compound, symmetry, case, functional, remark, result
cubic BaF₂ (110)/cubic Y₂O₃ (110), -, -, r2SCAN+rVV10, -, work of separation 0.897 J/m²; shortest distance across 2.26 Å; interface dipole -0.607 eV
ordered Mg₀.₅Hg₀.₅O, "C2/c, monoclinic", -, r²SCAN, -, electron Frohlich coupling 1.26; electron polaron binding 73 meV; electron polaron mass 0.65 m_e; mean longitudinal polar phonon 57 meV
ZrTlLiCl₆, "P3̄1c, trigonal", -, r2SCAN+rVV10, -, mean Bader basin volume (Li) 3.6 Å³; mean Bader basin volume (Tl) 32.3 Å³; mean Bader basin volume (Zr) 11.7 Å³; mean Bader basin volume (Cl) 32.8 Å³
LiRh₃Ca₂, "R3̄m, rhombohedral", -, rVV10, -, net moment 0.12 μB/atom
Lu5Au2Te2, Cmce, -, r2SCAN+rVV10, -, absorption of a small sphere in water (400 to 700 nm) 20 μm²/μm³; absorption of a small sphere in water (700 to 1350 nm) 5.8 μm²/μm³
usovite (Al₂MgCaBa₂F₁₄), -, -, r²SCAN, -, electron Frohlich coupling 4.64; electron polaron binding 215 meV; electron polaron mass 1.7 m_e; hole Frohlich coupling 21.0; mean longitudinal polar phonon 43 meV
AuCoTa, "Cmcm, orthorhombic", -, r²SCAN, "With all its spins parallel, the crystal lies 28 meV per spin above this order in r2SCAN, which is far more than in the model. So its spins don't follow the model, and none of these values can be relied on", Curie Weiss temperature 273 K
SnGeCSi₅, "P222, orthorhombic", -1.5% uniaxial strain along [001], PET-MAD-S 1.6 (machine-learned potential), -, volume 18.8 Å³/atom
PbSc₄C₂S, "P6̄m2, hexagonal", -, r²SCAN, -, mean Bader basin volume (Sc) 10.4 Å³; mean Bader basin volume (Pb) 34.6 Å³; mean Bader basin volume (C) 18.5 Å³; mean Bader basin volume (S) 23.3 Å³
Hf5S3Se5Te2, P3m1, "+4.5% biaxial strain in the (0001) plane, other dimensions held", r2SCAN+D3(BJ), without LO-TO splitting, top optical phonon 284 cm-1
theta-Al2O3, C2/m, Mg on Al's site next to Si on Al's site, HSE, -, binding energy (positive if they attract) (Fermi level at the valence band's top) 0.05 eV; binding energy (positive if they attract) (Fermi level at mid-gap) 0.63 eV; binding energy (positive if they attract) (Fermi level at the conduction band's bottom) -0.03 eV; binding energy (positive if they attract) (between neutral defects) 6.31 eV
Ga₉Pt₂Y₃, "Immm, orthorhombic", -, r²SCAN, -, unscreened plasma energy of free electrons 4.03 eV; least unscreened plasma energy over polarisations 2.77 eV; lowest plasmon 14.75 eV; sunlight absorbed by an opaque piece 42 %; daylight through a 10 nm film 18 %; width of hyperbolic range 0.00 eV
Ca6PdO8, Fm-3m, at 300 K, r²SCAN, -, frequency below which heat is carried (50%) 79 cm-1; frequency below which heat is carried (90%) 234 cm-1
PtCoMnMg, "P4̄2m, tetragonal", -, r²SCAN, -, density of states within about 0.4 eV of the Fermi level 0.621 states/eV per atom; spin polarisation near the Fermi level -37.65 %; largest spin moment on one atom 3.736 μB
CdEr₂S₄, "Fd3̄m, cubic", -, r²SCAN, without LO-TO splitting, top optical phonon 343 cm-1
Cu₂Y₂O₅ (1 0 0) surface, "Pnma, orthorhombic", -, r²SCAN, -, surface energy 0.84 J/m2
ordered Hf₂Fe₂CuRhAl₀.₅In₁.₅, "Fmm2, orthorhombic", +0.5% biaxial strain in the (001) plane, HSE12s, -, net moment 0.34 μB/atom
NiYb₂BaO₅, "Immm, orthorhombic", -, v2-sregTM, 4f moments left out, largest spin moment on one atom 1.600 μB
SnZnCu₂S₂Se₂, "Fmm2, orthorhombic", -, r²SCAN, -, volume 21.4 Å³/atom
ordered Cs₂Cd₀.₅Zn₀.₅Sn, "C2/m, monoclinic", -, r²SCAN, -, electron density of states mass 0.69 m_e; effective density of conduction states at 300 K 1.4e+19 per cm³; distance to the next conduction band 0.36 eV; hole mass 1.3 m_e; hole density of states mass 1.3 m_e; effective density of valence states at 300 K 3.8e+19 per cm³
Ac₃CeO₆, "R3̄, rhombohedral", -, HSE, -, calculated band gap 1.86 eV
SnGeSe2, Pmn21, +0.5% uniaxial strain along [100], r²SCAN, doubtful, mean electron mass 0.32 m_e
Sn₂Pd₈Ge, "P4/mmm, tetragonal", -, "the Boltzmann equation for a metal (r2SCAN, scaled by Ziman's formula, with PBEsol's spin-orbit correction)", -, "phonon-limited resistivity at 77 K by Ziman's formula in r2SCAN, with any correction for spin-orbit coupling 3.86 μΩ cm"
"crystalline PdRu/a-Al₂O₃ stack, with 4.5 O/nm² at the interface", -, -, r²SCAN, a learned potential made the glass, work function of the parted electrode 5.911 eV; unrelaxed work of separation 1.730 J/m²